Within r²SCAN, TiAl2Si (I4/mmm) is found to have a unit cell volume of 118.4 Å³, a number of atoms in the cell of 8 and a volume per atom of 14.80 Å³.

Within SG4, Mo4CrSi3 (I4/mcm) is found to have a volume of the conventional unit cell of 432.4 Å³ and a number of formula units Z of 4.

calcite-type iron(II) carbonate was studied in r2SCAN0, where its cell volume (hexagonal axes, 30 atoms) equals 288.6 Å³.

Within GGA-PBEsol, ScInGa2O6 (Cm) is found to have a conventional cell volume (20 atoms) of 241.3 Å³.

Within r²SCAN, NiIn5 (Pmma) is found to have a cell volume V (Z = 2) of 266.9 Å³ and a volume per atom of 22.24 Å³.

Within r²SCAN, NdIrGe (Pnma) is found to have a cell volume V (Z = 4) of 240.6 Å³.

Ge2OF5 (C2/m) was studied in GGA-PBE, where its cell volume V (32 atoms) equals 389.7 Å³.

Ta2Zr4C3 (P3m1) was studied in GGA-PBEsol, where its unit cell volume (9 atoms) equals 139.8 Å³.

Within PET-OMAD-S+D3(BJ) (machine-learned potential), S (C2221) is found to have a volume of the conventional unit cell of 170.9 Å³ and a number of atoms in the cell of 8.

tellurium (Pm-3m) was studied in SevenNet-0 (machine-learned potential), where its cell volume equals 32.74 Å³ and its number of atoms in the cell equals 1.

Within LDA, ordered ZnSe0.5Te0.5 (P3m1) is found to have a cell volume of 96.34 Å³ and a number of atoms in the cell of 4.

Within r2SCAN+rVV10, LaAtBr2 (P21/m) is found to have a unit cell volume (8 atoms) of 272.1 Å³.

Within r²SCAN, Fe9Ga7 (Cmmm) is found to have a unit cell volume (Z = 2) of 409.6 Å³.

Within r²SCAN, HfNi3Al2 (P63/mmc) is found to have a unit cell volume of 160.6 Å³ and a number of formula units Z of 2.

Within r²SCAN, RbThTi2O6 (Pm-3m) is found to have a unit cell volume (Z = 4) of 488.4 Å³.

Within r²SCAN, Zr8Ta (I4/mmm) is found to have a conventional cell volume of 408.6 Å³, a number of formula units Z of 2 and a volume per atom of 22.70 Å³.